Computed values

Compound  Space group  Case  Theory  Formation energy per atom [eV atom⁻¹]
tetragonal InAl2PAs2  I-4m2  -  PET-OMAD-S (machine-learned potential)  -0.37
trigonal Sr2BiI2  P-3m1  -  rev-vdW-DF2  -1.30
NaMn2AuP2  I4mm  -  HSE  -0.56
Fe2OCl4  C2/m  -  r²SCAN  -1.18
CsCl-type LuMg  -  -  PET-OMAD-S (machine-learned potential)  -0.03
orthorhombic Sr2Mn2BiAs3  Imm2  -  r2SCAN+rVV10  -0.90
cubic Na2PbF4  Fd-3m  -  r²SCAN  -2.71
tetragonal Pt6Ge  P4/mmm  spin polarization neglected  r²SCAN  -0.16